Simulation summary

Mo₄GaTe₄S₄ (space group I4̄m2), Cl at the S position, 1-in-8 replacement; r²SCAN (remark: doubtful: the cells may differ in a second way, such as a distortion that only some of them made, so their differences needn't come from the stated change); mean density of states in a window of roughly ±0.4 eV centred on EF 0.303 states/eV per atom
Sc₄AgAl₃ (space group Pmmm); rev-vdW-DF2; mean density of states in a window of roughly ±0.4 eV centred on EF 0.712 states/eV per atom